Computed values

## CaAuLi [Imm2]
PET-OMAD-S (machine-learned potential) results
lowest Γ-point phonon frequency excluding acoustic modes (imaginary reported as negative): 54.72 cm-1

## NaAg3ZrSe4 [P-43m], ε_biax = +1% in the (111) plane
GGA-PBEsol results
lowest Γ-point phonon frequency excluding acoustic modes (imaginary reported as negative): 39.48 cm-1
mean high-frequency relative permittivity: 5.975
isotropically averaged refractive index n(λ → ∞): 2.444

## CsMgAs [C2/m]
r²SCAN results
lowest Γ-point phonon frequency excluding acoustic modes (imaginary reported as negative): 43.44 cm-1

## Hf4NiAl [I422]
PET-OMat-S (machine-learned potential) results
lowest Γ-point phonon frequency excluding acoustic modes (imaginary reported as negative): 27.25 cm-1